DFT results

formula  space group  functional  remark  bulk over shear modulus  longitudinal sound speed [km/s]  transverse sound speed [km/s]  mean sound speed [km/s]  Debye temperature [K]  minimum lattice thermal conductivity [W/(m K)]
MnYO$_{3}$  P6$_{3}$cm  r²SCAN+U  -  2.14  7.24  3.88  4.33  557  1.6
SiS2  Pna21  r2SCAN meta-GGA  -  1.23  5.14  3.21  3.54  375  0.82
Zr$_{3}$HfC$_{2}$  P$\bar{3}$m1  r2SCAN meta-GGA  metallic, and in good metals electrons carry most of the heat  2.28  5.06  2.66  2.97  343  0.87
SnRaO$_{3}$  Pm$\bar{3}$m  r2SCAN meta-GGA  -  1.53  5.65  3.34  3.70  451  1.1